Computed values

When Sc6AgGa2 (space group #136) is calculated with r2SCAN, the energy above the ground-state hull is 101 meV/atom, the atomisation energy per atom is 3.96 eV per atom, the electronic density of states at the Fermi level N(EF) is 0.82 per eV per atom, the bare electronic specific heat coefficient γ is 17.28 mJ/(mol K²) and the volumetric mass density is 4.52 g/cm^3. When SrPd2GeSi (space group I4mm) is calculated with r2SCAN, the energy above the ground-state hull is 4 meV/atom, the atomisation energy per atom is 4.46 eV per atom, the electronic density of states at the Fermi level N(EF) is 0.54 per eV per atom, the bare electronic specific heat coefficient γ is 6.35 mJ/(mol K²) and the volumetric mass density is 6.95 g/cm^3. When EuTl2 (space group P63/mmc) is calculated with r2SCAN, the energy above the ground-state hull is 0.0 meV/atom, the atomisation energy per atom is 2.55 eV per atom, the electronic density of states at the Fermi level N(EF) is 0.20 per eV per atom, the bare electronic specific heat coefficient γ is 1.41 mJ/(mol K²), the volumetric mass density is 10.31 g/cm^3 and the SOC-corrected formation energy is -0.489 eV per atom. We ran r2SCAN on ScMg3Zr2 (space group C2/m) and found that its energy above the ground-state hull is 59 meV/atom, its atomisation energy per atom is 3.41 eV per atom, its electronic density of states at the Fermi level N(EF) is 0.90 per eV per atom, its bare electronic specific heat coefficient γ is 12.72 mJ/(mol K²) and its volumetric mass density is 3.62 g/cm^3. When RbAgF3 (space group #140) is calculated with r2SCAN, the energy above the ground-state hull is 0.0 meV/atom, the atomisation energy per atom is 3.32 eV per atom, the electronic density of states at the Fermi level N(EF) is 0.22 per eV per atom, the bare electronic specific heat coefficient γ is 2.65 mJ/(mol K²) and the volumetric mass density is 5.03 g/cm^3. We ran r2SCAN on Th5Sc3 (space group #123) and found that its energy above the ground-state hull is 50 meV/atom, its atomisation energy per atom is 5.17 eV per atom, its electronic density of states at the Fermi level N(EF) is 1.28 per eV per atom, its bare electronic specific heat coefficient γ is 24.08 mJ/(mol K²), its volumetric mass density is 9.07 g/cm^3 and its SOC-corrected formation energy is 0.038 eV per atom. When Mg2Ag2Al (space group C2/c) is calculated with r2SCAN, the energy above the ground-state hull is 46 meV/atom, the atomisation energy per atom is 2.68 eV per atom, the electronic density of states at the Fermi level N(EF) is 0.26 per eV per atom, the bare electronic specific heat coefficient γ is 3.00 mJ/(mol K²) and the volumetric mass density is 5.38 g/cm^3. We ran r2SCAN on Ti2Ru3Sn (space group P4/mmm) and found that its energy above the ground-state hull is 91 meV/atom, its atomisation energy per atom is 5.87 eV per atom, its electronic density of states at the Fermi level N(EF) is 0.21 per eV per atom, its bare electronic specific heat coefficient γ is 3.00 mJ/(mol K²), its volumetric mass density is 9.52 g/cm^3 and its SOC-corrected formation energy is -0.618 eV per atom. We ran r2SCAN on LaHf2CuP4 (space group Cmcm) and found that its energy above the ground-state hull is 0.0 meV/atom, its atomisation energy per atom is 5.51 eV per atom, its electronic density of states at the Fermi level N(EF) is 0.15 per eV per atom, its bare electronic specific heat coefficient γ is 2.72 mJ/(mol K²), its volumetric mass density is 7.24 g/cm^3 and its SOC-corrected formation energy is -1.242 eV per atom. We ran r2SCAN on Zr3GaAl3 (space group C2/m) and found that its energy above the ground-state hull is 72 meV/atom, its atomisation energy per atom is 4.93 eV per atom, its electronic density of states at the Fermi level N(EF) is 0.44 per eV per atom, its bare electronic specific heat coefficient γ is 7.28 mJ/(mol K²) and its volumetric mass density is 5.27 g/cm^3. We ran r2SCAN on YRh4Ge2 (space group Pnma) and found that its energy above the ground-state hull is 0.0 meV/atom, its atomisation energy per atom is 5.60 eV per atom, its electronic density of states at the Fermi level N(EF) is 0.37 per eV per atom, its bare electronic specific heat coefficient γ is 6.16 mJ/(mol K²) and its volumetric mass density is 9.86 g/cm^3. When SrMg7Ag5 (space group #44) is calculated with r2SCAN, the energy above the ground-state hull is 41 meV/atom, the atomisation energy per atom is 2.33 eV per atom, the electronic density of states at the Fermi level N(EF) is 0.43 per eV per atom, the bare electronic specific heat coefficient γ is 13.0 mJ/(mol K²) and the volumetric mass density is 4.83 g/cm^3. We ran r2SCAN on Ba2Au4ZnSi3 (space group P-4m2) and found that its energy above the ground-state hull is 42 meV/atom, its atomisation energy per atom is 3.83 eV per atom, its electronic density of states at the Fermi level N(EF) is 0.37 per eV per atom, its bare electronic specific heat coefficient γ is 8.8 mJ/(mol K²), its volumetric mass density is 9.36 g/cm^3 and its SOC-corrected formation energy is -0.528 eV per atom. When CaMgZn10 (space group #47) is calculated with r2SCAN, the energy above the ground-state hull is 62 meV/atom, the atomisation energy per atom is 1.69 eV per atom, the electronic density of states at the Fermi level N(EF) is 0.28 per eV per atom, the bare electronic specific heat coefficient γ is 7.8 mJ/(mol K²) and the volumetric mass density is 6.03 g/cm^3. We ran r2SCAN on SrCaPtAg (space group #216) and found that its energy above the ground-state hull is 97 meV/atom, its atomisation energy per atom is 3.67 eV per atom, its electronic density of states at the Fermi level N(EF) is 0.56 per eV per atom, its bare electronic specific heat coefficient γ is 5.24 mJ/(mol K²), its volumetric mass density is 7.28 g/cm^3 and its SOC-corrected formation energy is -0.530 eV per atom. We ran r2SCAN on Ir5Zn2SiB2 (space group #127) and found that its energy above the ground-state hull is 18 meV/atom, its atomisation energy per atom is 5.96 eV per atom, its electronic density of states at the Fermi level N(EF) is 0.12 per eV per atom, its bare electronic specific heat coefficient γ is 2.7 mJ/(mol K²), its volumetric mass density is 15.3 g/cm^3 and its SOC-corrected formation energy is -0.371 eV per atom. We ran r2SCAN on ScZrCu2 (space group #6) and found that its energy above the ground-state hull is 29 meV/atom, its atomisation energy per atom is 4.56 eV per atom, its electronic density of states at the Fermi level N(EF) is 0.56 per eV per atom, its bare electronic specific heat coefficient γ is 5.28 mJ/(mol K²) and its volumetric mass density is 6.30 g/cm^3. When Ir2ZnGe (space group #123) is calculated with r2SCAN, the energy above the ground-state hull is 114 meV/atom, the atomisation energy per atom is 5.08 eV per atom, the electronic density of states at the Fermi level N(EF) is 0.33 per eV per atom, the bare electronic specific heat coefficient γ is 3.08 mJ/(mol K²), the volumetric mass density is 15.66 g/cm^3 and the SOC-corrected formation energy is -0.156 eV per atom. We ran r2SCAN on Mg3Rh2ZnIn3 (space group #189) and found that its energy above the ground-state hull is 110 meV/atom, its atomisation energy per atom is 3.04 eV per atom, its electronic density of states at the Fermi level N(EF) is 0.45 per eV per atom, its bare electronic specific heat coefficient γ is 9.45 mJ/(mol K²) and its volumetric mass density is 6.94 g/cm^3. When BaCoSi2 (space group #59) is calculated with r2SCAN, the energy above the ground-state hull is 44 meV/atom, the atomisation energy per atom is 4.49 eV per atom, the electronic density of states at the Fermi level N(EF) is 0.59 per eV per atom, the bare electronic specific heat coefficient γ is 5.56 mJ/(mol K²) and the volumetric mass density is 5.18 g/cm^3. When BaMg2Ga (space group #129) is calculated with r2SCAN, the energy above the ground-state hull is 73 meV/atom, the atomisation energy per atom is 2.29 eV per atom, the electronic density of states at the Fermi level N(EF) is 0.55 per eV per atom, the bare electronic specific heat coefficient γ is 5.20 mJ/(mol K²) and the volumetric mass density is 3.56 g/cm^3. We ran r2SCAN on HfPd14Al (space group P4/mmm) and found that its energy above the ground-state hull is 37 meV/atom, its atomisation energy per atom is 4.60 eV per atom, its electronic density of states at the Fermi level N(EF) is 0.84 per eV per atom, its bare electronic specific heat coefficient γ is 31.5 mJ/(mol K²), its volumetric mass density is 11.67 g/cm^3 and its SOC-corrected formation energy is -0.390 eV per atom. When Sc2Co2Zn15 (space group #166) is calculated with r2SCAN, the energy above the ground-state hull is 46 meV/atom, the atomisation energy per atom is 2.24 eV per atom, the electronic density of states at the Fermi level N(EF) is 0.32 per eV per atom, the bare electronic specific heat coefficient γ is 14.4 mJ/(mol K²) and the volumetric mass density is 7.16 g/cm^3. We ran r²SCAN+rVV10 on La4SbP2Se (space group #10) and found that its energy above the ground-state hull is 21 meV/atom, its atomisation energy per atom is 5.58 eV per atom, its electronic density of states at the Fermi level N(EF) is 0.28 per eV per atom, its bare electronic specific heat coefficient γ is 5.36 mJ/(mol K²), its volumetric mass density is 5.76 g/cm^3 and its SOC-corrected formation energy is -1.891 eV per atom. We ran r2SCAN on Sc4SiTeSe2 (space group P2/m) and found that its energy above the ground-state hull is 39 meV/atom, its atomisation energy per atom is 4.97 eV per atom, its electronic density of states at the Fermi level N(EF) is 0.42 per eV per atom, its bare electronic specific heat coefficient γ is 7.84 mJ/(mol K²), its volumetric mass density is 4.70 g/cm^3 and its SOC-corrected formation energy is -1.456 eV per atom. When CrMnIrSi (space group #216) is calculated with r2SCAN, the energy above the ground-state hull is 71 meV/atom, the atomisation energy per atom is 5.09 eV per atom, the electronic density of states at the Fermi level N(EF) is 0.35 per eV per atom, the bare electronic specific heat coefficient γ is 3.32 mJ/(mol K²), the volumetric mass density is 10.64 g/cm^3 and the SOC-corrected formation energy is -0.459 eV per atom. We ran r2SCAN on Ca2Co2Ge2N (space group #12) and found that its energy above the ground-state hull is 18 meV/atom, its atomisation energy per atom is 4.32 eV per atom, its electronic density of states at the Fermi level N(EF) is 0.45 per eV per atom, its bare electronic specific heat coefficient γ is 7.42 mJ/(mol K²) and its volumetric mass density is 5.19 g/cm^3. We ran r²SCAN+U on BiMnRuO6 (space group #102) and found that its energy above the ground-state hull is 116 meV/atom, its electronic density of states at the Fermi level N(EF) is 0.06 per eV per atom, its bare electronic specific heat coefficient γ is 1.35 mJ/(mol K²), its volumetric mass density is 7.15 g/cm^3 and its SOC-corrected formation energy is -1.336 eV per atom. When NbW6Mo (space group #65) is calculated with r2SCAN, the energy above the ground-state hull is 14 meV/atom, the atomisation energy per atom is 7.52 eV per atom, the electronic density of states at the Fermi level N(EF) is 0.39 per eV per atom, the bare electronic specific heat coefficient γ is 7.28 mJ/(mol K²), the volumetric mass density is 16.67 g/cm^3 and the SOC-corrected formation energy is -0.026 eV per atom. When V2W5Cr (space group #55) is calculated with r2SCAN, the energy above the ground-state hull is 67 meV/atom, the atomisation energy per atom is 6.60 eV per atom, the electronic density of states at the Fermi level N(EF) is 0.37 per eV per atom, the bare electronic specific heat coefficient γ is 7.04 mJ/(mol K²), the volumetric mass density is 15.1 g/cm^3 and the SOC-corrected formation energy is -0.006 eV per atom. When CaRh4Sn6 (space group #121) is calculated with r2SCAN, the energy above the ground-state hull is 0.0 meV/atom, the atomisation energy per atom is 4.54 eV per atom, the electronic density of states at the Fermi level N(EF) is 0.26 per eV per atom, the bare electronic specific heat coefficient γ is 6.7 mJ/(mol K²), the volumetric mass density is 8.28 g/cm^3 and the SOC-corrected formation energy is -0.594 eV per atom. When YTaFe4 (space group #216) is calculated with r2SCAN, the energy above the ground-state hull is 100 meV/atom, the atomisation energy per atom is 5.07 eV per atom, the electronic density of states at the Fermi level N(EF) is 0.59 per eV per atom, the bare electronic specific heat coefficient γ is 8.34 mJ/(mol K²), the volumetric mass density is 9.11 g/cm^3 and the SOC-corrected formation energy is 0.049 eV per atom.